r2SCAN+U+rVV10 gives triclinic C₂H₁₄Mn₂N₂O₁₀P₂ (space group P1) an elastic tensor component C44 of 13.1 GPa, an elastic tensor component C55 of 19.1 GPa, an elastic tensor component C66 of 18.8 GPa, an elastic tensor component C14 of 1.6 GPa, an elastic tensor component C15 of -5.3 GPa and an elastic tensor component C16 of -18.4 GPa.
DFT-r2SCAN predicts that orthorhombic Ag₈MnSe₆ (space group Pmn2₁) has a D(EF) of 0.14 per eV per atom.
DFT-HSE06 gives Ru substituting for Hf in amorphous La₂Hf₂O₇ (mean over sites) (remark: this method failed its lab check; a learned potential made the glass) a transition level ε(-/2-) measured from the VBM of 3.39 eV and a transition level ε(-/2-) measured down from the CBM of 1.94 eV.
DFT-r2SCAN gives trigonal Ca₃Co₂Cu₂As₄ (space group P3̄m1) a Vzz at the Co nucleus of -0.86 ×10²¹ V/m², an asymmetry parameter of the electric field gradient at Co of 0.33, an absolute value of the nuclear quadrupole coupling constant of cobalt of 8.75 MHz, a highest nuclear quadrupole resonance frequency of cobalt of 1.85 MHz, a Vzz at the Cu nucleus of 8.60 ×10²¹ V/m² and an asymmetry parameter of the electric field gradient at Cu of 0.00.
BLYP gives tetragonal Au₅SiP (space group P4/mmm) a D(E) averaged from about 0.2 eV below to about 0.2 eV above EF of 0.274 states/eV per atom.
r2SCAN+rVV10 gives orthorhombic SrSn₂Se₃ (space group Immm) (remark: has imaginary modes) a largest imaginary phonon frequency of -54 1/cm, a maximum phonon frequency of 186 1/cm and a frequency of the uppermost LO branch as q → 0 of 186 1/cm.
DFT-r2SCAN predicts that TiCo5Ga2 (space group I4/mmm) has a mean Bader atomic volume of titanium of 8.9 Å³, a mean Bader atomic volume of cobalt of 12.4 Å³ and a mean Bader atomic volume of gallium of 12.4 Å³.
DFT-r2SCAN gives cubic Sc₆Sn₂ON (space group Fm3̄m) a Fermi-level density of states g(EF) in the presence of SOC of 0.73 per eV per atom.